DFT results

* YTc3Si (P4/nmm, #129): r2SCAN+rVV10 total magnetic moment per atom 0.00 μ_B/atom
* InTi4Te8 (R3m): r2SCAN+rVV10 total magnetic moment per atom 0.00 μ_B/atom
* Li5Ag4 (I4/mmm, #139): DFT (r2SCAN) total magnetic moment per atom 0.00 μ_B/atom
* Re2Pt2Se5Te3 (P3m1): rMS-RPBEl total magnetic moment per atom 0.24 μ_B/atom
* Li3PrSb2 (P-3m1): LDA+U total magnetic moment per atom 0.33 μ_B/atom
* Ti10VSb5 (I422, #97): DFT (r2SCAN) total magnetic moment per atom 0.00 μ_B/atom
* Cr8Co (I4/mmm), +1.5% biaxial strain in the (001) plane: DFT-PBEsol total magnetic moment per atom 0.26 μ_B/atom
* BiCuNiO4 (Imma, #74): r2SCAN+U total magnetic moment per atom 0.00 μ_B/atom
* Sc5Mg3 (P4/mmm): DFT (r2SCAN) total magnetic moment per atom 0.00 μ_B/atom
* Ba2Cu7(AsO4)6 (P-1, #2): r2SCAN+U total magnetic moment per atom 0.03 μ_B/atom
* Sc2Mo4Ni3C3 (C2/c): DFT (r2SCAN) total magnetic moment per atom 0.12 μ_B/atom
* TaNb2Cr2N5 (Imm2, #44), at p = 15 GPa: DFT (r2SCAN) total magnetic moment per atom 0.49 μ_B/atom
* GdPtPO (P4/nmm, #129): DFT-PBEsol total magnetic moment per atom 1.73 μ_B/atom
* La2CuAu3 (Imm2, #44): DFT (r2SCAN) total magnetic moment per atom 0.00 μ_B/atom
* CsCuZnTiS4 (Pc, #7): HSEsol total magnetic moment per atom 0.00 μ_B/atom
* Ag3Mn3VS8 (R-3m), +1.5% biaxial strain in the (0001) plane: HISS total magnetic moment per atom 0.87 μ_B/atom
* ZnAlPS (Pmn2_1, #31): r2SCAN+rVV10 total magnetic moment per atom 0.00 μ_B/atom
* IrClBr3 (Cc, #9): rVV10 total magnetic moment per atom 0.11 μ_B/atom
* BaSrCaFeO5 (Imm2, #44), at p = 4 GPa: hybrid DFT (HSE06) total magnetic moment per atom 0.31 μ_B/atom
* MnB (Cmcm), (001) surface, 17.6 Å film: DFT-PBEsol total magnetic moment per atom 0.89 μ_B/atom
* AgZn2ScO4 (P-3m1, #164): DFT (r2SCAN) total magnetic moment per atom 0.00 μ_B/atom
* Ti3V2Mo3C8 (P63/mmc): DFT (r2SCAN) total magnetic moment per atom 0.00 μ_B/atom
* Zn3Al2O6 (R3m): DFT (r2SCAN) total magnetic moment per atom 0.00 μ_B/atom
* ilmenite-type TiSnO3: DFT (r2SCAN) total magnetic moment per atom 0.00 μ_B/atom